DFT results

1. Mg2Hg2TeSe3 (space group Pm): WC energy of mixing ΔE_mix (reference states: MgHgTe2 and MgHgSe2, both in space group Pmn21) 22.00 meV/atom